Pm-3m SrZrO3 (110) on a Pnma Sb2Se3 (100) substrate was studied in r2SCAN+rVV10, where its ideal work of separation (W_sep) equals 0.51 J/m², its smallest cross-interface atomic separation equals 3.01 Å and its interface dipole potential step ΔV equals 0.33 eV.

A neutral V_Al center (10-fold site) in CaFe4Al8 (#139) (26-atom cell) was studied in r2SCAN, where its electronic DOS in a window of about ±0.4 eV centered on the Fermi energy equals 0.485 states/eV per atom, its degree of spin polarisation around EF equals -31.48 %, its total spin magnetic moment of the cell equals 16.39 μ_B and its max. atomic spin moment ms equals 2.301 μ_B.

Within r2SCAN, Zr2FeP (#38) is found to have a mean atoms-in-molecules (AIM) basin volume for Zr of 15.0 Å^3, a mean atoms-in-molecules (AIM) basin volume for Fe of 17.3 Å^3 and a mean atoms-in-molecules (AIM) basin volume for P of 20.7 Å^3.

a Zn0.4375Cd0.5625Se0.625Te0.375/ZnTe heterostructure on a (001) ZnTe substrate was studied in HSE06+SOC, where its conduction band discontinuity ΔEc (positive if higher in ZnTe) equals 0.977 eV, its valence band discontinuity ΔEv (positive if higher in Zn0.4375Cd0.5625Se0.625Te0.375) equals -0.366 eV, its theoretical bandgap of Zn0.4375Cd0.5625Se0.625Te0.375 equals 1.378 eV and its theoretical bandgap of ZnTe equals 1.989 eV.

Within r2SCAN, under hydrostatic pressure, CdSiP2 (#122) is found to have a bulk modulus K under hydrostatic loading of 83 GPa.

Within MACE-MPA-0 (machine-learned potential), a neutral V_Mo center (site 3 of 3) in WMo5N6 (#155) (48-atom cell, from the pure elements) is found to have an E_form of 0.3 eV.

Within r2SCAN, Ba2Cu(AsO4)2 (#12) is found to have an effective mass of holes at 3° to the a-axis of 9.5 m_0, a hole effective mass along the b axis of 20 m_0 and an effective hole mass along a direction tilted 3° from the normal to the a–b plane of 41 m_0.

Within r2SCAN, Sr2Pt4AuSn3 (P-4m2) is found to have a N(EF) with SOC of 0.46 per eV per atom.

Within r2SCAN, a (111)-oriented surface of RhSn (#198) (terminated by Sn over Rh) is found to have a workfunction of 4.5 eV.

Within HSE06, delta-AuSn (#194) (+1% biaxial strain in the (0001) plane) is found to have a theoretical bandgap energy of 0.0 eV. When unstrained AuSn (B8_1, P63/mmc) is measured, the band gap is 0 eV (a metal, no gap).

U2RuC2 (#139) was studied in PBEsol, where its C44 equals -5.11 GPa and its max. atomic spin moment ms equals 0.094 μ_B.

Within SOGGA, Fe2P (#140) is found to have a net spin moment of 0.9 Bohr magnetons per atom. As measured, Fe2P (hexagonal, P-62m) has a saturation moment per atom of 0.98 μB.